DFT results

W4FeCoB4 [P4/m] by r2SCAN with spin-orbit coupling, self-consistent → magnetic anisotropy constant K (r²SCAN, self-consistent) -0.25 MJ/m³, MCA energy per magnetic atom calculated self-consistently with r²SCAN -0.164 meV